Computed values

Within HSE06 hybrid DFT, GeSeCl2 in Pnna is found to have a theoretical least direct gap of 3.47 eV and a theoretical band gap with spin-orbit coupling of 3.44 eV.
Mg8Pt2Ag in C2/m was studied in r2SCAN meta-GGA, where its nearest neighbours (Mg–Pt) equals 2.62 Å and its nearest neighbours (Mg–Ag) equals 2.84 Å.
VTe2 in P63mc was studied in HSE12, where its largest spin moment on one atom equals 1.992 μB.
Within r2SCAN meta-GGA, CaZn2(OH)6·2H2O in P21/c is found to have a bulk over shear modulus of 2.13, a longitudinal sound speed of 4.71 km/s, a transverse sound speed of 2.53 km/s, a mean sound speed of 2.82 km/s, a Debye temperature of 401 K and a minimum lattice thermal conductivity of 1.2 W/(m K).
CaGa2S2Se2 in Cccm (on the lattice of SrGa2S2Se2) was studied in HSE12, where its theoretical band gap equals 3.57 eV.
YZr2N3 in P-3m1 was studied in r2SCAN meta-GGA, where its formation energy equals -1.96 eV/atom.
Within HSE06 hybrid DFT, La2CuNpS5 in Cmc21 is found to have a theoretical gap of one spin of 0.60 eV.
Within r2SCAN+rVV10, the NiAs(10-10)/CuRhO2(01-12) interface is found to have a shortest distance across of 1.85 Å and an interface dipole of 0.25 eV.
Within r2SCAN meta-GGA, a NiMn3N4(110) slab in Pm-3m is found to have a surface energy of 1.48 J/m2.
Within r2SCAN+rVV10, La4RuBi2 in I4/mmm is found to have a plasma frequency of 2.92 eV, a rms Fermi velocity of 3.82 ×10⁵ m/s, a resistivity times mean free path of 24.3 ×10⁻¹⁶ Ω m², a lowest plasma frequency of 2.42 eV, a highest plasma frequency of 3.13 eV and a resistivity times mean free path along best axis of 20.8 ×10⁻¹⁶ Ω m².
Substitutional Ca on the Lu site in Fr3Lu(PO4)2 in P-3m1 (in the growth that favours it most) was studied in r2SCAN with HSE06 band edges (remark: further charges may be stable), where its formation energy with Fermi level in mid gap equals -0.56 eV.
Within GGA-PBEsol, Li2PtAl2 in R-3m is found to have a formation energy of -0.69 eV/atom.
Within r2SCAN meta-GGA, CaTaF7 in P21/m is found to have an elastic constant (C46) of 1.7 GPa.
ZrNi2Si2 in I4/mmm was studied in r2SCAN meta-GGA, where its reflectance (450 nm) equals 41 %, its reflectance (550 nm) equals 43 %, its reflectance (633 nm) equals 45 % and its reflectance (650 nm) equals 45 %.
NaHgBiBr3Cl3 in P1 was studied in MACE-MPA-0 (machine-learned potential), where its shear modulus (Hill average) equals 3.79 GPa, its Young's modulus (Hill average) equals 9.63 GPa, its Poisson's ratio (Hill average) equals 0.270, its longitudinal speed of sound in a polycrystal equals 1.725 km/s, its transverse speed of sound in a polycrystal equals 0.968 km/s and its elastic Debye temperature equals 97.55 K.
Substitutional H on the O site in gahnite (ZnAl2O4) (1 in 16) was studied in GGA-PBEsol, where its substitution energy equals 6.99 eV.
NaLi2TiF8 in P2/m was studied in r2SCAN meta-GGA, where its electron density of states mass equals 8.9 m_e, its effective density of conduction states at 300 K equals 6.6e+20 per cm³, its distance to the next conduction band of its spin equals 2.85 eV, its distance to the conduction bottom of the other spin equals 2.95 eV, its hole mass equals 16 m_e and its hole density of states mass equals 11 m_e.
Sm2PuN4 in Pbam was studied in r2SCAN meta-GGA, where its electron effective mass equals 2.40 m_e.
a ZnInNO(010) slab in Pmc21 (11.6 Å film) was studied in GW (G0W0 from r2SCAN), where its theoretical smallest direct gap equals 1.476 eV.
AgAlGeSe4 in I-4 (at 600 K) was studied in r2SCAN+rVV10, where its lattice thermal conductivity within one 100 nm grain (a) equals 0.64 W/(m K), its lattice thermal conductivity within one 100 nm grain (b) equals 0.64 W/(m K) and its lattice thermal conductivity within one 100 nm grain (c) equals 0.72 W/(m K).
A neutral O vacancy defect in YMoO3 in Pnma was studied in r2SCAN meta-GGA, where its change of the net moment by a vacancy equals 0.00 μB.
CuSn2 in I4/mcm was studied in HSE06 hybrid DFT, where its lowest optical phonon at the zone centre (negative if imaginary) equals 67.75 cm⁻¹.
Valence-band holes in cation-ordered wurtzite Zn3WN4 was studied in r2SCAN + spin-orbit coupling, where its Seebeck coefficient at 600 K (doping 1e+18 per cm³) equals 668 μV/K, its Seebeck coefficient at 600 K (doping 1e+19 per cm³) equals 470 μV/K, its Seebeck coefficient at 600 K (doping 1e+20 per cm³) equals 281 μV/K and its Seebeck coefficient at 600 K (doping 1e+21 per cm³) equals 134 μV/K.
LaYLu4N6 in C2 was studied in r2SCAN meta-GGA (remark: doubtful: the cell and its end members may not have kept one structure), where its energy of mixing from LaY5N6 and LaLu5N6 in the C2/m structure equals 5.473 meV/atom.
Mg2Cd2ZnS5 in Cm was studied in MACE-MPA-0 (machine-learned potential), where its shear modulus (Hill average) equals 19.48 GPa, its Young's modulus (Hill average) equals 52.37 GPa, its Poisson's ratio (Hill average) equals 0.344, its longitudinal speed of sound in a polycrystal equals 4.842 km/s, its transverse speed of sound in a polycrystal equals 2.359 km/s and its elastic Debye temperature equals 274.8 K.
Within r2SCAN meta-GGA, Cs2LiIrBr6 in P-3m1 is found to have a lowest optical phonon at the zone centre (negative if imaginary) of 39.16 cm⁻¹, a mean electronic relative permittivity of 3.343, a long-wavelength refractive index (mean over directions) of 1.828 and a birefringence (extraordinary less ordinary index) of 0.000.
a Be2C(111) slab in Fm-3m (Be termination above C, from the bulk band edges) was studied in HSE06 hybrid DFT, where its surface ionization energy equals 3.68 eV.
Within r2SCAN meta-GGA, RbKAs2O6 in C2/c is found to have an electron effective mass of 0.58 m_e.
193Ir Mössbauer spectroscopy of Ir6Zn5Sn in Immm was studied in r2SCAN meta-GGA, where its mean isomer shift against Ir metal equals -1.29 mm/s.
Within r2SCAN meta-GGA, YMgCuP2 in P3m1 is found to have a strongest infrared line of 342 cm-1, a strongest infrared line's intensity of 824 km/mol, a total infrared intensity of 2854 km/mol and a highest polar longitudinal frequency of 407 cm-1.
Within PBEsol+DMFT, BaRh3Sn2 in P6/mmm is found to have a largest lasting moment of a d shell in the paramagnet of 0.041 μB, a largest instantaneous moment of a d shell of 1.097 μB and a mass enhancement of the quasiparticles of 1.101.
Within r2SCAN meta-GGA, PbReO4I in Pmn21 is found to have a formation energy of -1.52 eV/atom.